DFT results

Formula  Space group  Case  Functional  Remark  Result
W3Mo2C5  P-6m2  -  r2SCAN-L  -  N(E) within ~0.2 eV of EF 0.173 states/eV per atom
BaRu2BP  I4mm  -  r2SCAN+D3(BJ)-ATM  -  N(E) within ~0.2 eV of EF 0.220 states/eV per atom
CeCoGeH  P4/nmm  -2.4% biaxial strain in the (110) plane  r2SCAN-L  doubtful: the average over energy may be far from the value at the Fermi level itself, and can even change the other way  N(E) within ~0.2 eV of EF 1.071 states/eV per atom
NbMoTe4  Amm2  +1.6% [100] uniaxial strain  DFT (LDA)  -  N(E) within ~0.2 eV of EF 0.596 states/eV per atom
Sc2InN  R-3m  -  DFT (PBEsol)  -  N(E) within ~0.2 eV of EF 0.522 states/eV per atom; average electron speed at the Fermi level 4.438 10⁵ m/s
Fe2PtNi5  Cmmm  (001) plane strained biaxially by +1.5%  DFT (LDA)  -  N(E) within ~0.2 eV of EF 0.880 states/eV per atom; spin polarisation in the vicinity of the Fermi level -60.43 %; largest atomic spin magnetic moment 2.823 μB
Lu2CuO4  I4/mmm  -  LDA+U  -  N(E) within ~0.2 eV of EF 0.098 states/eV per atom
PdSn3Bi3  I4mm  -  SCAN  -  N(E) within ~0.2 eV of EF 0.530 states/eV per atom
Cu2CdSnTe4  Pmm2  -  WC  -  N(E) within ~0.2 eV of EF 0.114 states/eV per atom
Y3Mg2Al  P4/mmm  lattice parameters set to Y3Ag2Al values  rev-vdW-DF2  -  N(E) within ~0.2 eV of EF 0.905 states/eV per atom
In2Ge  Fm-3m  -  WC  doubtful  N(E) within ~0.2 eV of EF 0.233 states/eV per atom
W2AlNi  Pmm2  -  HISS  -  N(E) within ~0.2 eV of EF 0.592 states/eV per atom; average electron speed at the Fermi level 3.333 10⁵ m/s